Simulation summary

Crystal & Symmetry & Functional & Remark & Result \\
\hline
GaAl$_3$PAs$_3$ & R3m & r2SCAN meta-GGA & - & unit cell volume (hexagonal axes) 533.5 Å³; number of formula units Z 3 \\
RhGaAl$_4$ & I4$_1$/amd & r2SCAN meta-GGA & - & unit cell volume (Z = 4) 415.9 Å³; volume per atom 17.33 Å³ \\
Sr$_2$MnReBi$_4$ & I$\bar{4}$m2 & PET-OMat-S (machine-learned potential) & - & unit cell volume (Z = 2) 459.8 Å³ \\
LaPd3 & I4/mmm & r2SCAN meta-GGA & - & unit cell volume (8 atoms) 150.9 Å³; volume per atom 18.86 Å³ \\
ScPdCuGe2 & I-4m2 & DFT (PBEsol) & - & unit cell volume 161.2 Å³; number of formula units Z 2 \\
Al$_3$BAs$_4$ & Cm & DFT (PBEsol) & doubtful: two programs disagree under PBEsol & unit cell volume (Z = 2) 327.0 Å³ \\
AuPd & P3m1 & HSE06 hybrid DFT & - & unit cell volume (4 atoms) 65.15 Å³ \\
Ca$_2$GaSnN$_3$ & P2$_1$/c & r2SCAN meta-GGA & - & unit cell volume (56 atoms) 833.8 Å³ \\